## silver telluride (AgTe2) (#164)
rev-vdW-DF2 results
unit cell volume (3 atoms): 79.68 Å³

## Ti2RuCu (P4/mmm)
HSE06 hybrid DFT results
unit cell volume: 57.26 Å³
number of formula units Z: 1
volume per atom: 14.31 Å³